DFT results

## crystalline Au deposited on amorphous ZrO2, with 2 interfacial O atoms per nm²
r2SCAN with HSE06 band edges results
remark: a learned potential made the glass; doubtful
hole barrier: 2.204 eV

## Al2PAs in R3m, -2.4% biaxial strain in the (10-10) plane
evGW0@r2SCAN results
theoretical band gap: 1.96 eV